HSE06 run on Pt3AlNi4 (Pmm2) finished: density of states within about 0.2 eV of the Fermi level = 0.289 states/eV per atom, spin polarisation near the Fermi level = -19.78 %, largest spin moment on one atom = 1.177 μB
PBEsol run on CaMnSb₂ (P4/nmm) (remark: not the ground state) finished: density of states within about 0.2 eV of the Fermi level = 0.647 states/eV per atom, spin polarisation near the Fermi level = -6.51 %, largest spin moment on one atom = 3.138 μB
r²SCAN+SOC run on AuPd₂Sn (Fm3̄m) finished: density of states within about 0.2 eV of the Fermi level = 0.375 states/eV per atom
PBEsol run on ScNi2Zn (P4/mmm), on the lattice of TiNi2Zn finished: density of states within about 0.2 eV of the Fermi level = 0.478 states/eV per atom, mean Fermi velocity = 4.379 10⁵ m/s, shear modulus (Hill average) = 49.13 GPa, Young's modulus (Hill average) = 135.7 GPa, elastic constant C11 = 209.9 GPa, elastic constant C12 = 192.1 GPa
r2SCAN run on LaSi₆Y₂ (P6/mmm) (remark: doubtful) finished: density of states within about 0.2 eV of the Fermi level = 0.496 states/eV per atom
PBEsol+SOC run on Pt2Cu, (0001) film, about 13 Å thick, with Pd for the outermost Pt finished: density of states within about 0.2 eV of the Fermi level = 0.919 states/eV per atom
optB88-vdW run on Co₄NiTa (F4̄3m), with the lattice vectors of TaIrCo₄ finished: density of states within about 0.2 eV of the Fermi level = 1.825 states/eV per atom, spin polarisation near the Fermi level = -66.76 %, largest spin moment on one atom = 1.059 μB
PBEsol run on Al₃Ir₂Y (P6/mmm) finished: density of states within about 0.2 eV of the Fermi level = 0.559 states/eV per atom, shear modulus (Hill average) = 79.96 GPa, Young's modulus (Hill average) = 204.5 GPa, elastic constant C11 = 238.7 GPa, elastic constant C12 = 89.52 GPa, elastic constant C13 = 100.8 GPa
r²SCAN+rVV10 run on CoP₂RuZr (I4̄m2) finished: density of states within about 0.2 eV of the Fermi level = 0.394 states/eV per atom
optB88-vdW run on B₂HfV (Amm2) finished: density of states within about 0.2 eV of the Fermi level = 0.442 states/eV per atom, mean Fermi velocity = 3.797 10⁵ m/s
r2SCAN run on Fe₆Si (R3̄m), external pressure of 2.5 GPa finished: density of states within about 0.2 eV of the Fermi level = 0.612 states/eV per atom, spin polarisation near the Fermi level = -36.79 %, largest spin moment on one atom = 2.539 μB
HSE06 run on Cr4In (I4/m) finished: density of states within about 0.2 eV of the Fermi level = 0.434 states/eV per atom, shear modulus (Hill average) = 123.1 GPa, Young's modulus (Hill average) = 308.8 GPa, elastic constant C11 = 351.9 GPa, elastic constant C12 = 134.8 GPa, elastic constant C13 = 121.3 GPa
SCAN+rVV10 run on FeTi₂ (I4/mmm), +1.5% (110) biaxial strain finished: density of states within about 0.2 eV of the Fermi level = 1.104 states/eV per atom, mean Fermi velocity = 2.547 10⁵ m/s
LDA run on GeIr (Pnma), external pressure of 6 GPa finished: density of states within about 0.2 eV of the Fermi level = 0.525 states/eV per atom
HSE06 run on Al₃Fe₂RhTa₃ (P6̄2m), with the lattice vectors of Hf₃RhFe₂Al₃ finished: density of states within about 0.2 eV of the Fermi level = 0.242 states/eV per atom, spin polarisation near the Fermi level = 27.12 %, largest spin moment on one atom = 2.898 μB
PBEsol run on Mo₂Ta₃W (P4/mmm) finished: density of states within about 0.2 eV of the Fermi level = 0.671 states/eV per atom, shear modulus (Hill average) = 83.67 GPa, Young's modulus (Hill average) = 226.0 GPa, elastic constant C11 = 399.7 GPa, elastic constant C12 = 180.9 GPa, elastic constant C13 = 177.9 GPa
HSE06 run on Hf6CoGa2 (P-62m), at 8 GPa finished: density of states within about 0.2 eV of the Fermi level = 0.750 states/eV per atom
HSE06 run on Ag₅La₄Pd₂(100) surface (P2/m), t_film = 22.1 Å finished: density of states within about 0.2 eV of the Fermi level = 0.586 states/eV per atom
SCAN+rVV10 run on MoRh (P2₁/m) finished: density of states within about 0.2 eV of the Fermi level = 0.739 states/eV per atom, mean Fermi velocity = 5.276 10⁵ m/s
MS2 run on PtRh₂W₃ (P3m1) finished: density of states within about 0.2 eV of the Fermi level = 0.916 states/eV per atom
r²SCAN+D3(BJ)-ATM run on SrCa3Zn2 (P4/mmm), (110) surface, 10.5 Å film (remark: doubtful) finished: density of states within about 0.2 eV of the Fermi level = 0.935 states/eV per atom
r2SCAN run on Al, (0001) film, about 14 Å thick (remark: doubtful) finished: density of states within about 0.2 eV of the Fermi level = 0.400 states/eV per atom
HSE12 run on Ru2Ir3Ag3 (Pmm2) finished: density of states within about 0.2 eV of the Fermi level = 0.756 states/eV per atom
r2SCAN run on Co₃Fe (Pm3̄m) finished: density of states within about 0.2 eV of the Fermi level = 0.588 states/eV per atom, mean Fermi velocity = 4.747 10⁵ m/s, spin polarisation near the Fermi level = -57.93 %, largest spin moment on one atom = 2.869 μB
SCAN+rVV10 run on Ba2NiP2 (I4/mmm), at 3 GPa (remark: doubtful: the average over energy may be far from the value at the Fermi level itself, and can even change the other way) finished: density of states within about 0.2 eV of the Fermi level = 0.328 states/eV per atom
PBEsol run on STeY₂ (R3m) (remark: doubtful: the average over energy may be far from the value at the Fermi level itself, and can even change the other way) finished: density of states within about 0.2 eV of the Fermi level = 0.175 states/eV per atom
r2SCAN run on Sc2CoSi2 (P4/mbm) finished: density of states within about 0.2 eV of the Fermi level = 0.690 states/eV per atom
HSE06 run on TiMo2Ir (F-43m) finished: density of states within about 0.2 eV of the Fermi level = 0.558 states/eV per atom, mean Fermi velocity = 3.950 10⁵ m/s
r2SCAN run on Ti6CuPd (Pm-3) finished: density of states within about 0.2 eV of the Fermi level = 1.217 states/eV per atom
LDA run on RuNiCuAl2 (I4mm), (100) surface, 8.9 Å film finished: density of states within about 0.2 eV of the Fermi level = 0.535 states/eV per atom
r2SCAN run on CaGePt₂Si (P4/nmm) finished: density of states within about 0.2 eV of the Fermi level = 0.418 states/eV per atom
r2SCAN run on Ni₂SbSc (Fm3̄m) finished: density of states within about 0.2 eV of the Fermi level = 0.437 states/eV per atom, mean Fermi velocity = 3.862 10⁵ m/s